DFT results

Compound & Space group & System & Functional & Remark & Result & observed \\
\hline
Fm-3m Yb(100) on Fm-3m SrO(100) & - & - & r²SCAN+rVV10 & - & smallest cross-interface atomic separation 2.38 angstrom; interface dipole potential 2.79 eV & - \\
NbVPt2 & P4/mmm & - & DFT-r2SCAN & - & 400–700 nm absorption cross section per volume of a sphere in water in the small-particle limit 11 μm²/μm³; 700–1350 nm absorption cross section per volume of a sphere in water in the small-particle limit 3.6 μm²/μm³ & - \\
Sc3Mg3PdGe2 & P-62m & - & DFT-r2SCAN & - & shear modulus G 55.5 GPa; E-modulus 136 GPa; Poisson's ratio (μ) 0.23; mass per unit volume 4.41 g/cm^3; bulk modulus 83.0 GPa; elastic anisotropy index Aᵁ 0.41 & - \\
Sr2Pd4SnSi3 & P-4m2 & - & DFT-r2SCAN & - & Sr 4d partial density of states at the Fermi level per eV per Sr atom 0.41; Pd 4d partial density of states at the Fermi level per eV per Pd atom 0.26; Sn 5s partial density of states at the Fermi level per eV per Sn atom 0.061; Sn 5p partial density of states at the Fermi level per eV per Sn atom 0.38; Si 3p partial density of states at the Fermi level per eV per Si atom 0.53 & - \\
MgZnS2 & P-4m2 & vacant Zn site & r²SCAN with HSE06 band edges & further charges may be stable & number of unpaired spins in charge state +2 0.00; number of unpaired spins in charge state 0 0.00; number of unpaired spins in charge state -1 1; number of unpaired spins in charge state -2 0.00 & - \\
TaRhGa & P-6m2 & - & DFT-r2SCAN & - & reflectivity for light of wavelength 450 nm 57 %; reflectivity for light of wavelength 550 nm 55 %; reflectivity for light of wavelength 633 nm 55 %; reflectivity for light of wavelength 650 nm 55 % & - \\
MAX-phase V2GeC & - & - & optB86b-vdW & - & effective isotropic shear modulus μ 105 GPa; aggregate Young's modulus 266 GPa; isotropic transverse contraction ratio 0.265; C11 297 GPa; C12 128 GPa; C13 140 GPa & - \\
amorphous titanium lanthanum zirconium oxide (La/(Ti+La+Zr) = 0.1, Zr/(Ti+La+Zr) = 0.05) & - & - & r²SCAN+rVV10 & a learned potential made the glass & electronic contribution to the dielectric constant 5.48; static dielectric constant 33.3 & - \\
BaTmAgSe3 & Cmcm & - & r²SCAN+rVV10 & 4f levels left out & energy above the convex hull 0.0 meV per atom; mass per unit volume 6.90 g/cm^3 & - \\
Cu3VS4 & I-42m & neutral Cu-on-vanadium antisite defect, 32-atom cell, from the pure elements & DFT-PBEsol & - & formation enthalpy 2.73 eV & - \\
Na2InI3 & Immm & - & DFT (LDA) & doubtful & effective mass of electrons 0.35 m_e & - \\
CsRbCd2MnTe4 & Ima2 & (0 1 0) facet & r²SCAN+rVV10 & - & E_surf 0.32 J/m2 & - \\
Nb4ZnSiC2 & P-6m2 & - & SevenNet-0 (machine-learned potential) & - & heat of formation -0.51 eV atom⁻¹ & - \\
K2PtSe2 & Immm & - & DFT-PBEsol & - & low-frequency dielectric constant 10.2 & - \\
amorphous ZrSiO (atomic ratio Zr:Si:O = 16.7:16.7:66.7) & - & C incorporated on the Si site, mean over sites & DFT-HSE06 & this method failed its lab check; a learned potential made the glass & (0/2-) CTL above the VBM 4.50 eV; (0/2-) CTL below the CBM 1.07 eV & - \\
Cs2K3AuO2Te & P-4m2 & on the lattice of K3Rb2AuO2Te & DFT-HSE06 & doubtful & hole effective mass (harmonic mean over directions) 1.528 m_e & - \\
V2PdN & Pmmn & - & DFT-r2SCAN & - & V 3d partial density of states at the Fermi level per eV per V atom 1.21; Pd 4d partial density of states at the Fermi level per eV per Pd atom 0.44; N 2p partial density of states at the Fermi level per eV per N atom 0.072 & - \\
AgCuZnSiTe4 & I-4 & - & PET-MAD-S 1.6 (machine-learned potential) & - & heat of formation -0.22 eV atom⁻¹ & - \\
In8Sn3 & C2/m & (1 0 0) facet, 10.2 Å film & DFT-PBEsol & - & E_surf 0.47 J/m2 & - \\
K2S & Fm-3m & - & r²SCAN+rVV10 & - & energy above the convex hull 0.0 meV per atom; E_coh 2.91 eV atom⁻¹; mass per unit volume 1.84 g/cm^3 & cohesive energy 2.89 eV per atom (heats of formation), density 1.81 g/cm³ (287 K) \\
TlSr2PuBr8 & P2/m & - & r²SCAN+rVV10 & - & spacing between the uppermost valence band and the next one of like spin 0.13 eV; energy distance to the opposite-spin VBM 0.65 eV & - \\
Sr3Ag9In2 & Immm & - & DFT-r2SCAN & - & reflectivity for light of wavelength 450 nm 70 %; reflectivity for light of wavelength 550 nm 74 %; reflectivity for light of wavelength 633 nm 74 %; reflectivity for light of wavelength 650 nm 75 % & - \\
SrMgPd2Si2 & P-3m1 & - & DFT-r2SCAN & - & L* value 82; a* coordinate in CIELAB color space -1; b* coordinate in CIELAB colour space 34; CIELAB chroma 34 & - \\
CaCu4ZnGa2 & R-3m & - & DFT-r2SCAN & - & Ca-site Vzz -0.62 ×10²¹ V/m²; quadrupole asymmetry parameter for calcium 0.00; size of the Ca NMR quadrupolar coupling CQ 0.610 MHz; position of the highest-frequency peak in the calcium NQR spectrum 0.131 MHz; Zn-site Vzz -0.10 ×10²¹ V/m²; quadrupole asymmetry parameter for zinc 0.00 & - \\